- monoclinic WO₂Br₂ in Cc: r2SCAN+rVV10 hole density of states mass 3.8 m_e, effective density of valence states at 300 K 1.9e+20 per cm³, distance to the next valence band 0.02 eV
- monoclinic Co₂As₂O₇ in Cm: r2SCAN+U mean on site force constant (Co) 146 N/m, mean on site force constant (As) 744 N/m, mean on site force constant (O) 273 N/m
- orthorhombic VCrC in P2₁2₁2: r²SCAN quadrupole coupling size (Cr) 13.5 MHz, highest NQR line (Cr) 7.12 MHz
- cubic LiNbFeGe in F-43m: r²SCAN energy of formation -0.23 eV/atom
- Ag3CuAl6 in P-3m1: r²SCAN density of states within about 0.2 eV of the Fermi level 0.236 states/eV per atom
- SiSe2 in I-42d, Br on Se's site: r2SCAN+rVV10 with HSE06 band edges transition level above valence band (+1/0) 1.95 eV, transition level below conduction band (+1/0) 1.32 eV, transition level above valence band (0/-1) 2.15 eV, transition level below conduction band (0/-1) 1.12 eV
- hexagonal AgCoS₂ in P6₃/mmc: r²SCAN energy of formation -0.40 eV/atom
- La2UN4 in Pbam: r²SCAN volume 16.2 Å³/atom